Computed values

GaAlB2P4 (space group Amm2) by HISS+SOC => cell volume V 248.4 Å³, number of formula units Z 2, volume per atom 15.53 Å³
Sb2GeO5 (space group Cmc21) by MACE-MPA-0 (machine-learned potential) => cell volume (Z = 4) 485.6 Å³, volume per atom 15.18 Å³
Li5Mg7Au4 (space group P-43m) by r2SCAN => unit cell volume (Z = 1) 275.5 Å³, volume per atom 17.22 Å³
Ag5S2Cl (space group C2/m) by PBEsol => volume of the conventional unit cell 306.4 Å³, number of formula units Z 2
K4Pd2Te3Se (space group Cm) by MACE-MPA-0 (machine-learned potential) => unit cell volume 667.6 Å³, number of formula units Z 2
Na4Ni7(PO4)6 (space group Cm) by r²SCAN+U => conventional cell volume (Z = 2) 924.1 Å³, volume per atom 11.27 Å³
TaSiTe (space group P4/nmm) by r²SCAN+rVV10 => volume of the unit cell (Z = 2) 125.9 Å³
Hf2InN (space group R-3m) by MACE-MPA-0 (machine-learned potential) => volume of the conventional unit cell (hexagonal axes) 201.2 Å³, number of formula units Z 3
CsKCa2Sb2 (space group P4mm) by PBEsol => unit cell volume 240.8 Å³, number of formula units Z 1
L12 NaPb3 by LDA => volume of the conventional unit cell (4 atoms) 109.2 Å³, volume per atom 27.29 Å³
NaBa2TcN4 (space group Pmmn) by r2SCAN => volume of the conventional unit cell (Z = 2) 301.3 Å³
Cs4BaSr3Bi4 (space group I-42m) by r2SCAN => cell volume V (24 atoms) 1246 Å³